Computed values

a dielectric-dependent hybrid + spin-orbit coupling predicts that the β-Ga1.75Al0.25O3–β-In0.25Al0.75GaO3 heterointerface (substrate: β-Ga1.75Al0.25O3(001)) has a conduction-band offset (second layer minus the first layer) of 0.201 eV, a theoretical bandgap of the first layer of 5.297 eV and a theoretical bandgap of the second layer of 5.546 eV.
r2SCAN, for one domain at 0 K gives Sc2O3 (scandium(III) oxide) in Pna21 a magnitude of the longitudinal piezoelectric coefficient d33 along c of 22.3 pC/N.
HSE06 + spin-orbit coupling gives Sr3In2P4 in Pnnm a Seebeck coefficient α at 900 K without doping of -308 μV/K.
HSE06 + spin-orbit coupling gives conduction electrons in Lu3TaO7 in C2221 an absolute Seebeck coefficient S(T = 300 K) at doping level N = 1e+18 cm⁻³ of -591 μV/K, an absolute Seebeck coefficient S(T = 300 K) at doping level N = 1e+19 cm⁻³ of -395 μV/K, an absolute Seebeck coefficient S(T = 300 K) at doping level N = 1e+20 cm⁻³ of -215 μV/K and an absolute Seebeck coefficient S(T = 300 K) at doping level N = 1e+21 cm⁻³ of -96 μV/K.
r2SCAN+rVV10 gives a neutral v_Ba center (13-fold site) in Ba5Bi2O2 in P4/mmm (36-atom host supercell) a largest local magnetic moment (spin contribution) of 0.000 Bohr magnetons.
Boltzmann equation in r2SCAN, with Ra's mass set to 40 predicts that RaIn4Se7 in Pc (temperature: 300, mass of: Ra, mass: 40.0) has a κl,avg (300 K, BTE, r2SCAN, mass of one element modified) of 0.36 W/(m K), a maximum directional κL at 300 K from the r2SCAN phonon Boltzmann transport equation with one element's mass modified of 0.40 W/(m K), a minimum over directions of the lattice thermal conductivity κl at 300 K from r2SCAN Boltzmann transport with mass substitution on one element of 0.34 W/(m K), a ratio of κph along the most conductive direction to that along the least conductive at 300 K with one element assigned a different mass (Boltzmann transport, r²SCAN meta-GGA) of 1.18, an isotopically pure average lattice thermal conductivity at 300 K (r2SCAN, BTE, one element's mass changed) of 0.36 W/(m K) and a mean phonon Γ/ω at 300 K (r2SCAN BTE, atomic mass of one species altered) of 5.20 %.
r2SCAN+rVV10 gives P-4m2 Si3Ge(112) [diamond structure (110)] on P-4m2 HgCdTe2(100) [zincblende (110)] a work of separation of 1.22 J/m2, a shortest distance across the interface of 2.42 Å and an interfacial dipole shift of 0.37 eV.
r2SCAN with HSE06 band edges predicts that N on O's site in Cu2O3 in Fdd2 (site 16b at 0.02 0.33 0.12, in equilibrium with the phases into which the crystal would decompose) has a formation energy (EF = Eg/2) of 3.17 eV.
r2SCAN meta-GGA predicts that the (10-1) surface of CuMg5O6 in C2/m (ending in O over CuMg5O4) has a Cu magnetic moment (topmost sites, within atomic spheres) of 0.66 Bohr magnetons.
r2SCAN meta-GGA predicts that Ca2ScMn6Si6 in I4/mmm has an electric field gradient (EFG) Vzz at calcium nuclei of -0.56 ×10²¹ V/m², an EFG asymmetry parameter η at the Ca site of 0.00, a Ca NQCC (absolute value) of 0.554 MHz, a highest zero-field quadrupole resonance frequency of the Ca nuclei of 0.119 MHz, an electric field gradient (EFG) Vzz at scandium nuclei of -1.58 ×10²¹ V/m² and an EFG asymmetry parameter η at the Sc site of 0.00.
r2SCAN meta-GGA predicts that WFe2Pt in P4/mmm has a mean atomic volume of 13 A^3/atom.
r2SCAN meta-GGA gives Ni5IrZn4 in P4/mmm a density of states at the Fermi energy including spin-orbit interaction of 0.59 per eV per atom and a binding energy per atom relative to free atoms (SOC included) of 3.70 eV atom⁻¹.